Simulation summary

When GaSiO3 in P-31m is calculated with HSE06, the average electron effective mass is 0.40 m_e.